## alpha-SnSe, N substituting for Se (N$_\text{Se}$), in the growth that favours it most
r2SCAN+rVV10 with HSE06 band edges results
formation energy with Fermi level in mid gap: 2.12 eV

## SrBe$_2$PAs (I4mm)
r²SCAN results
lowest optical phonon at the zone centre (negative if imaginary): 94.85 cm⁻¹